Simulation summary

## tetragonal La5TiSe4 (No. 87)
PET-OMat-S (machine-learned potential) results
G_Hill: 19.78 GPa
isotropic Young's modulus in the Voigt–Reuss–Hill (VRH) scheme: 52.93 GPa
elastic constant C11: 93.95 GPa
elastic constant C12: 36.37 GPa
elastic constant C13: 27.21 GPa
elastic constant C33: 122.2 GPa

## rhombohedral CaPdPt2 (No. 166)
r²SCAN results
density of states at the Fermi energy: 0.59 per eV per atom

## monoclinic MgIn4Sn (No. 15)
r²SCAN results
colour parameter L*: 95
CIELAB a*: 0.00
CIELAB yellow-blue coordinate b*: 0.00
CIELAB chroma C*: 0.00

## rhombohedral ZnNiO2 (No. 166)
HSE06 (on a learned potential's structures, which DFT didn't relax again where its forces were small, with any size correction from that potential's own relaxations, and in HSE06's lattice) results
copper interstitial migration energy along the most favorable pathway (HSE06): 0.13 eV

## hexagonal YCuSi (No. 187)
r²SCAN results
ħω_p (intraband, unscreened): 4.34 eV
lowest unscreened intraband plasma energy over electric-field directions: 3.59 eV
lowest-energy plasmon: 15.01 eV
LSPR quality factor −ε′/ε″ (λ = 633 nm): 0.87
solar energy absorption of an opaque layer: 44 %
visible light transmittance of a 10 nm film: 56 %

## BaSrTi2O6(110) [perovskite (100)] on cubic CdS(110)
r2SCAN+rVV10 with HSE06 band edges results
valence band offset (film relative to the substrate): -1.45 eV
conduction band offset (film relative to the substrate): -0.26 eV

## yttrium hafnium zirconium oxide glass (Y0.39Hf0.31Zr0.3O1.805)
r2SCAN+rVV10 results
remark: a learned potential made the glass
average Z*(Hf): 4.82 e
average Z*(O): -2.51 e
average Z*(Y): 3.87 e
average Z*(Zr): 5.06 e

## interface of Ga0.3125In0.6875As with InP0.75As0.25 on a (001) In0.5Al0.5As substrate
HSE06 + spin-orbit coupling results
conduction band offset (second layer relative to the first layer): 0.295 eV
valence band offset (first layer relative to the second layer): 0.323 eV
calculated band gap E_g of the first layer: 0.479 eV
calculated band gap E_g of the second layer: 1.10 eV

## trigonal CaInVF6 (No. 149), +1% [0001] uniaxial strain
PBEsol+DMFT results
largest local d moment surviving at long times in the paramagnet: 1.965 Bohr magnetons
maximum instantaneous local moment of a d shell: 2.081 Bohr magnetons

## orthorhombic MgPdZnIn (No. 47)
r²SCAN results
ε′(633 nm): -18
optical dielectric constant (imaginary part, 633 nm): 15

## niobium hafnium tantalum oxide glass (Nb0.45Hf0.44Ta0.11O2.28)
r2SCAN+rVV10 results
remark: a learned potential made the glass
harmonic heat capacity at 500 K: 0.408 J/(g K)
harmonic heat capacity at 600 K: 0.423 J/(g K)

## orthorhombic Pd2PtSn2(100) (No. 36), thickness t = 8.6 Å
HISS results
calculated energy band gap: 0.00 eV

## HgS (P63/m), electrons
r2SCAN + spin-orbit coupling results
remark: The undoped crystal's own electrons and holes change the coefficient by 10 μV/K or more up to 10¹⁸ per cm³ at 300 K, up to 10¹⁹ at 600 K and up to 10¹⁹ at 900 K, and the second set's often at heavier doping and lower temperature too. Those values hang on the gap, and on giving electrons and holes the same relaxation time. r2SCAN usually makes a gap too narrow. HSE06 gives these bands a gap of 0.67 eV
S at carrier concentration 1e+18 cm⁻³ and T = 600 K: -66 μV K⁻¹
S at carrier concentration 1e+19 cm⁻³ and T = 600 K: -104 μV K⁻¹
S at carrier concentration 1e+20 cm⁻³ and T = 600 K: -44 μV K⁻¹

## alpha-strontium aluminate
a fit to the RPA's screening (on r2SCAN's bands) results
inverse range of the dielectric screening: 1.37 Å⁻¹

## WGe2 on 4H-SiC(000-1)
r²SCAN results
γ_int: 2.04 J/m2

## CdSb2 (I4122), -1.5% biaxial strain in the (110) plane
MACE-MPA-0 (machine-learned potential) results
lowest q = 0 optical phonon frequency ν_opt (minus sign if imaginary): 26.03 cm-1

## hexagonal Zr2Cu3Zn (No. 194)
r²SCAN results
NN Cu–Cu separation: 2.53 Å
Cu–Zn nearest-neighbor distance: 2.53 Å
Zr–Cu nearest-neighbor distance: 2.89 Å

## monoclinic germanium(IV) sulfate (No. 15), T/K = 300
r2SCAN+rVV10 results
median v_g (heat carriers, highest-κ direction): 2.8 km s⁻¹
τ_median of heat carriers along the axis of largest κ: 4.2 ps

## Zr3GeO8 (I-42m)
r²SCAN results
bulk modulus: 219 GPa

## orthorhombic Al2B4N3P3 (No. 21)
vdW-DF2 results
orientationally averaged effective hole mass (harmonic average): 0.605 mₑ

## tetragonal chromium tantalate (No. 109)
r2SCAN+U results
theoretical density: 7.54 g/cc
energy relative to competing phases: -21 meV per atom

## monoclinic CaNiTi2O6 (No. 15)
r2SCAN+U results
elastic stiffness constant C11: 178 GPa
elastic stiffness constant C12: 71.4 GPa
elastic stiffness constant C13: 38.7 GPa
elastic stiffness constant C22: 175 GPa
elastic stiffness constant C23: 26.2 GPa
elastic stiffness constant C33: 50.4 GPa

## monoclinic Sr2Zr3O8 (No. 12)
r²SCAN results
bulk modulus: 115 GPa

## rhombohedral Sr3Sc4O9 (No. 146)
r²SCAN results
modulus of rigidity: 62.7 GPa
modulus of elasticity: 163 GPa
ν: 0.30
theoretical density: 4.45 g/cc
bulk modulus: 133 GPa
elastic anisotropy (universal index): 0.64

## orthorhombic ordered Mo0.5W0.5Co2Ni (No. 65), +2.4% equibiaxial strain in (010)
PBEsol results
average volume per atom: 11.5 Å³ per atom

## tetragonal ScPd5As (No. 123)
LDA results
ΔH_f: -0.74 eV per atom

## tetragonal cobalt antimonate (No. 136)
r2SCAN+U results
bulk modulus: 199 GPa

## cubic Cs2TlMoF6 (No. 225)
r2SCAN+U results
number of electrons in occupied 5p states per Cs atom: 5.9
mean energy of the filled cesium 5p states measured from the valence band edge: -7.72 eV
number of electrons in occupied 6s states per Tl atom: 1.8
mean energy of the filled thallium 6s states measured from the valence band edge: -3.11 eV
number of electrons in occupied 6p states per Tl atom: 0.4
mean energy of the filled thallium 6p states measured from the valence band edge: -5.31 eV

## monoclinic C11H17NO2 (No. 4)
r2SCAN+rVV10 shifted to the HSE06 gap results
n (λ = 589 nm, E at 20° to a): 1.62
real part of the refractive index for E ∥ b at 589 nm: 1.70
RI at 589 nm (25° from the c axis): 1.78

## orthorhombic SbN2H6F5 (No. 62)
r2SCAN+rVV10 results
number of electrons in occupied 1s states per H atom: 0.4
mean energy of the filled hydrogen 1s states measured from the valence band edge: -7.45 eV
number of electrons in occupied 2p states per F atom: 5.6
mean energy of the filled fluorine 2p states measured from the valence band edge: -3.02 eV

## ordered In0.5Ga0.5Se, nanosheet
LDA results
remark: doubtful
ionisation energy: 6.01 eV

## orthorhombic Cs2PdBi2 (No. 64)
optB86b-vdW results
net magnetization: 0.00 μ_B/atom